Simulation summary

K2PuO2Cl4 (C2/m) was studied in r2SCAN+rVV10, where its energy above hull (E_hull) equals 0.0 meV per atom, its E_coh equals 4.16 eV per atom, its crystal density equals 3.80 g/cc and its heat of formation with spin-orbit effects included equals -2.354 eV per atom. As measured, Al (Fm-3m) has a cohesive energy of 78 kcal/mol (298 K). As measured, Al (fcc, Fm-3m) has a density of 2.71 g/cm³ (293 K). Within r²SCAN, Al (P6_3/mmc, #194) is found to have a crystal density of 2.81 g/cc, a formation energy with respect to competing phases of 3 meV per atom, an E_coh of 3.59 eV per atom and an electronic DOS g(EF) of 0.35 per eV per atom. Within N12-SX, Ge incorporated on the P sublattice in a sheet of CaPS3 (1 in 6) (remark: doubtful: the cell's symmetry or starting geometry may have kept it from a lower structure) is found to have a valence band maximum below the vacuum level of 7.30 eV. Within r2SCAN + SOC, HfTiMnFe (P4mm, #99) is found to have an orbital moment μL of Mn for spins parallel to the c axis of -0.045 μ_B and an orbital moment of Hf for a-axis magnetisation of -0.040 μ_B. Within HSE06 + SOC, valence-band holes in ZnSiAsP (Cc, #9) is found to have an absolute Seebeck coefficient S(T = 900 K) at doping level N = 1e+18 cm⁻³ of 656 μV K⁻¹, an absolute Seebeck coefficient S(T = 900 K) at doping level N = 1e+19 cm⁻³ of 460 μV K⁻¹, an absolute Seebeck coefficient S(T = 900 K) at doping level N = 1e+20 cm⁻³ of 276 μV K⁻¹ and an absolute Seebeck coefficient S(T = 900 K) at doping level N = 1e+21 cm⁻³ of 130 μV K⁻¹. Rb2NpBr4Cl2 (C2/m, #12) was studied in HSE06, where its calculated E_gap equals 3.06 eV. Within r2SCAN+rVV10, Th4SiPTe2 (P2/m) is found to have a wavelength of the dip in reflectivity of 600 nm and a reflectivity at the dip of 26 %. Within r²SCAN, IrPd (Pmmn) is found to have a N_5d(EF) of Ir in states/(eV·Ir atom) of 1.26 and a N_4d(EF) of Pd in states/(eV·Pd atom) of 0.85. CsCl-type LiAg was studied in r²SCAN, where its average Bader volume of Li equals 3.4 Å^3 and its average Bader volume of Ag equals 27.6 Å^3. Ag2Zn(CO3)2 (R-3, #148) was studied in r²SCAN, where its elastic constant C15 equals 3.3 GPa. NaBaAuSnS4 (I-4) was studied in r2SCAN+rVV10, where its calculated E_gap equals 0.80 eV. Hf2TiMnAl3 (P6mm, #183) was studied in LDA, where its net magnetic moment μ equals 0.21 Bohr magnetons per atom. VTe2 (P6_3mc, #186) was studied in rVV10 (remark: without LO-TO splitting), where its highest phonon wavenumber at q = 0 (without LO–TO splitting) equals 254 cm-1. Fe incorporated on the Ga sublattice in tetragonal double perovskite Sr2GaSbO6 was studied in r2SCAN with HSE06 band edges, where its E_CBM - E(2+/+) equals 2.39 eV, its E(+/0) - E_VBM equals 1.04 eV and its E_CBM - E(+/0) equals 2.19 eV. Within r2SCAN+rVV10, a (101) slab of LiBa2BiO (P4/mmm, #123) is found to have a valence band maximum below the vacuum level of 2.45 eV. Within r²SCAN, CaGdAgF6 (P-6, #174) is found to have a largest on-site spin moment (sphere-integrated) of 6.88 μ_B.